First-principles data

RuRhSb2 [P21/m] (element: Sb) was studied in r²SCAN+rVV10, harmonic, at constant volume, where its harmonic heat capacity CV at 298 K (r2SCAN) equals 94.4 J/(mol K).
KGaGe [P63/mmc] (element: K) was studied in r²SCAN+rVV10, harmonic, at constant volume, where its harmonic heat capacity CV at 298 K (r2SCAN) equals 71.4 J/(mol K).
Within r²SCAN, harmonic, at constant volume, wurtzite indium(III) nitride (InN) [P63mc] is found to have a harmonic heat capacity CV at 298 K (r2SCAN) of 39.0 J/(mol K). When InN (P63mc) is measured, the heat capacity is 41.87 J/(mol K) (wurtzite, 300 K).
TlLaSe2 [R-3m] (element: Tl) was studied in r²SCAN, harmonic, at constant volume, where its harmonic heat capacity CV at 298 K (r2SCAN) equals 97.6 J/(mol K).
RaPb2F6 [P-3m1] was studied in r²SCAN, harmonic, at constant volume, where its harmonic heat capacity CV at 298 K (r2SCAN) equals 212.4 J/(mol K).
RbAgSe4 [P212121] was studied in r²SCAN+rVV10, harmonic, at constant volume, where its harmonic heat capacity CV at 298 K (r2SCAN) equals 144.6 J/(mol K).
Within r²SCAN+rVV10, harmonic, at constant volume, ZrTeSe [P3m1] (at: A) is found to have a harmonic heat capacity CV at 298 K (r2SCAN) of 72.0 J/(mol K).
Ca2AlSbO6 [P21/c] (element: Sb) was studied in r²SCAN, harmonic, at constant volume, where its harmonic heat capacity CV at 298 K (r2SCAN) equals 187 J/(mol K).
Y2C2HCl [Cm] was studied in r²SCAN+rVV10, harmonic, at constant volume, where its harmonic heat capacity CV at 298 K (r2SCAN) equals 108.6 J/(mol K).
Within r²SCAN, harmonic, at constant volume, Nd3Cu4Sn4 [Immm] is found to have a harmonic heat capacity CV at 298 K (r2SCAN) of 266 J/(mol K).
SrZn2As2 [P-3m1] (element: Sr) was studied in r²SCAN, harmonic, at constant volume, where its harmonic heat capacity CV at 298 K (r2SCAN) equals 119.5 J/(mol K).
BeWN2 [P63mc] (element: Be) was studied in r²SCAN, harmonic, at constant volume, where its harmonic heat capacity CV at 298 K (r2SCAN) equals 62.8 J/(mol K).
Within r²SCAN, harmonic, at constant volume, B2 rhodium aluminide (RhAl) [Pm-3m] is found to have a harmonic heat capacity CV at 298 K (r2SCAN) of 44.2 J/(mol K).
lithium scandium oxide (LiScO2) [I41/amd] was studied in r²SCAN, harmonic, at constant volume, where its harmonic heat capacity CV at 298 K (r2SCAN) equals 76.4 J/(mol K).
BaHgSbH [P3m1] (element: Ba) was studied in r²SCAN, harmonic, at constant volume, where its harmonic heat capacity CV at 298 K (r2SCAN) equals 82.8 J/(mol K).
ZrPtSn [F-43m] was studied in r²SCAN, harmonic, at constant volume, where its harmonic heat capacity CV at 298 K (r2SCAN) equals 71.4 J/(mol K).
Within r²SCAN, harmonic, at constant volume, Mg2Ti3B2O4 [P-6m2] is found to have a harmonic heat capacity CV at 298 K (r2SCAN) of 190 J/(mol K).
Within r²SCAN+rVV10, harmonic, at constant volume, Rh3Te4 [C2/m] (element: Te) is found to have a harmonic heat capacity CV at 298 K (r2SCAN) of 168.0 J/(mol K).
Within r²SCAN, harmonic, at constant volume, Li4MoO5 [P-1] is found to have a harmonic heat capacity CV at 298 K (r2SCAN) of 185 J/(mol K).
Sc2InH2 [I4/mmm] (element: In) was studied in r²SCAN, harmonic, at constant volume, where its harmonic heat capacity CV at 298 K (r2SCAN) equals 77.5 J/(mol K).
LiPdH [P4/mmm] (element: H) was studied in r²SCAN, harmonic, at constant volume, where its harmonic heat capacity CV at 298 K (r2SCAN) equals 55.5 J/(mol K).
Within r²SCAN+rVV10, harmonic, at constant volume, RbAgS [P63/mmc] is found to have a harmonic heat capacity CV at 298 K (r2SCAN) of 72.0 J/(mol K).
YAgS2 [R-3m] was studied in r²SCAN, harmonic, at constant volume, where its harmonic heat capacity CV at 298 K (r2SCAN) equals 94.0 J/(mol K).
Within r²SCAN, harmonic, at constant volume, BaO [P63/mmc] is found to have a harmonic heat capacity CV at 298 K (r2SCAN) of 46.2 J/(mol K). Measurements on BaO (Fm-3m) find a heat capacity of 11.34 cal/(mol K) (298 K).
Within r²SCAN, harmonic, at constant volume, L21 Co2TiGa is found to have a harmonic heat capacity CV at 298 K (r2SCAN) of 90.8 J/(mol K).
RuSb2Te [P21/c] (element: Sb) was studied in r²SCAN, harmonic, at constant volume, where its harmonic heat capacity CV at 298 K (r2SCAN) equals 94.8 J/(mol K).
NaBa3SbO6 [R-3c] was studied in r²SCAN, harmonic, at constant volume, where its harmonic heat capacity CV at 298 K (r2SCAN) equals 232 J/(mol K).
Within r²SCAN, harmonic, at constant volume, Co2NiBe3 [Cmcm] (element: Ni) is found to have a harmonic heat capacity CV at 298 K (r2SCAN) of 113.4 J/(mol K).
Within r²SCAN, harmonic, at constant volume, YbHgSn [P63mc] (element: Hg) is found to have a harmonic heat capacity CV at 298 K (r2SCAN) of 73.5 J/(mol K).
Ca2ZnGe [P21/m] was studied in r²SCAN, harmonic, at constant volume, where its harmonic heat capacity CV at 298 K (r2SCAN) equals 95.6 J/(mol K).
CaCu3Zn2 [P6/mmm] was studied in r²SCAN, harmonic, at constant volume, where its harmonic heat capacity CV at 298 K (r2SCAN) equals 142.8 J/(mol K).
Within r²SCAN, harmonic, at constant volume, LuCuSi [P-6m2] is found to have a harmonic heat capacity CV at 298 K (r2SCAN) of 69.3 J/(mol K).